Calculated properties

compound, symmetry, system, method, remark, result
As3 Ga5 Se3, Pmm2, "Si-for-Ga substitution, at (x, y, z) = (0, 0.34, 0.01), Wyckoff 2g", r2SCAN+rVV10 with HSE06 band edges, -, number of unpaired electrons per defect of charge +1 0.00; number of unpaired electrons per defect of charge 0 1
α-copper indium selenide, -, In vacancy, r2SCAN with HSE06 band edges, -, number of unpaired electrons per defect of charge 0 1; number of unpaired electrons per defect of charge -2 1
double perovskite Ba2CaTeO6, -, Sb-for-Te substitution, r2SCAN with HSE06 band edges, -, number of unpaired electrons per defect of charge +1 0.00; number of unpaired electrons per defect of charge 0 1; number of unpaired electrons per defect of charge -1 0.00
ZnBeSe2, I-42d, Al on Zn's site, r2SCAN with HSE06 band edges, -, number of unpaired electrons per defect of charge +1 0.00; number of unpaired electrons per defect of charge 0 1; number of unpaired electrons per defect of charge -1 0.00
Cu2 Ge1 Hg1 S3 Se1, Cm, Ge vacancy, r2SCAN with HSE06 band edges, -, number of unpaired electrons per defect of charge +2 0.00; number of unpaired electrons per defect of charge 0 0.00; number of unpaired electrons per defect of charge -1 1; number of unpaired electrons per defect of charge -2 0.00
ZrO2, P42/nmc, W on Zr's site, r2SCAN with HSE06 band edges, further charges may be stable, number of unpaired electrons per defect of charge +2 0.00; number of unpaired electrons per defect of charge +1 1; number of unpaired electrons per defect of charge 0 2; number of unpaired electrons per defect of charge -4 0.00
strontium magnesium tetrafluoride (SrMgF4), Cmc2_1, Li-for-Sr substitution, r2SCAN with HSE06 band edges, further charges may be stable, number of unpaired electrons per defect of charge 0 1; number of unpaired electrons per defect of charge -1 0.00
Sr2MgWO6, I4/m, "N on O's site, site 4e at 0 0 0.26", r2SCAN with HSE06 band edges, further charges may be stable, number of unpaired electrons per defect of charge +3 0.00; number of unpaired electrons per defect of charge +2 1; number of unpaired electrons per defect of charge 0 1; number of unpaired electrons per defect of charge -1 0.00
copper zinc tin sulphide (Cu2ZnSnS4), I-4, Sb-for-Sn substitution, r2SCAN with HSE06 band edges, -, number of unpaired electrons per defect of charge +1 0.00; number of unpaired electrons per defect of charge 0 1; number of unpaired electrons per defect of charge -1 0.00
orpiment (arsenious sulfide), -, "Cl-for-S substitution, Wyckoff position 4e at (0.06, 0.71, 0.12)", r2SCAN+rVV10 with HSE06 band edges, -, number of unpaired electrons per defect of charge +1 0.00; number of unpaired electrons per defect of charge 0 1; number of unpaired electrons per defect of charge -1 0.00
Hf2 Mg1 O5, Cmcm, Hf self-interstitial, r2SCAN with HSE06 band edges, further charges may be stable, number of unpaired electrons per defect of charge +4 0.00; number of unpaired electrons per defect of charge +3 1; number of unpaired electrons per defect of charge +2 0.00; number of unpaired electrons per defect of charge +1 1
Ag1 La3 S7 Si1, P6_3, S-on-Si antisite, r2SCAN with HSE06 band edges, -, number of unpaired electrons per defect of charge +2 0.00; number of unpaired electrons per defect of charge +1 1; number of unpaired electrons per defect of charge 0 0.00; number of unpaired electrons per defect of charge -1 1; number of unpaired electrons per defect of charge -2 0.00
lithium triniobate (LiNb3O8), Cmcm, "N-for-O substitution, 4c (0, 0.79, 0.25)", r2SCAN with HSE06 band edges, -, number of unpaired electrons per defect of charge +1 2; number of unpaired electrons per defect of charge 0 1; number of unpaired electrons per defect of charge -1 0.00
1T-HfS2, P-3m1, W on Hf's site, r2SCAN+rVV10 with HSE06 band edges, -, number of unpaired electrons per defect of charge +2 0.00; number of unpaired electrons per defect of charge +1 1; number of unpaired electrons per defect of charge 0 2; number of unpaired electrons per defect of charge -1 3
Li4GeO4, Cmcm, "Li vacancy, site 8g at 0.15 0.27 0.25", r2SCAN with HSE06 band edges, further charges may be stable, number of unpaired electrons per defect of charge 0 1; number of unpaired electrons per defect of charge -1 0.00
O6 Se2 Ti1, P2_1/c, vanadium-for-Ti substitution, r2SCAN with HSE06 band edges, -, number of unpaired electrons per defect of charge +1 0.00; number of unpaired electrons per defect of charge 0 1; number of unpaired electrons per defect of charge -1 2
antifluorite magnesium methanide, -, C self-interstitial, r2SCAN with HSE06 band edges, further charges may be stable, number of unpaired electrons per defect of charge +2 0.00; number of unpaired electrons per defect of charge +1 1
Dy1 Nb1 O6 Sr2, P2_1/c, W-for-Nb substitution, r2SCAN with HSE06 band edges, -, number of unpaired electrons per defect of charge +1 0.00; number of unpaired electrons per defect of charge 0 1; number of unpaired electrons per defect of charge -1 2
Bi6 O20 P4 Sr1, P-1, O self-interstitial, r2SCAN with HSE06 band edges, -, number of unpaired electrons per defect of charge +4 0.00; number of unpaired electrons per defect of charge +3 1; number of unpaired electrons per defect of charge +2 0.00; number of unpaired electrons per defect of charge +1 1; number of unpaired electrons per defect of charge 0 0.00; number of unpaired electrons per defect of charge -2 0.00
Al1 Mn1 Si1, I4mm, H interstitial defect, r2SCAN with HSE06 band edges, -, number of unpaired electrons per defect of charge +1 0.00; number of unpaired electrons per defect of charge 0 1
Bi6 Ca1 O20 V4, P-1, H interstitial defect, r2SCAN with HSE06 band edges, -, number of unpaired electrons per defect of charge +1 0.00; number of unpaired electrons per defect of charge 0 1; number of unpaired electrons per defect of charge -1 0.00
Bi3 In1 Mo2 O12, C2/c, Sn-for-In substitution, r2SCAN with HSE06 band edges, further charges may be stable, number of unpaired electrons per defect of charge +1 0.00; number of unpaired electrons per defect of charge 0 1
As1 Au1 O4, C2/c, Au vacancy, r2SCAN with HSE06 band edges, -, number of unpaired electrons per defect of charge +1 0.00; number of unpaired electrons per defect of charge -1 0.00; number of unpaired electrons per defect of charge -2 1; number of unpaired electrons per defect of charge -3 0.00
As1 Be1 P1 Si1, I2_12_12_1, Be-on-Si antisite, r2SCAN with HSE06 band edges, further charges may be stable, number of unpaired electrons per defect of charge -1 1; number of unpaired electrons per defect of charge -2 0.00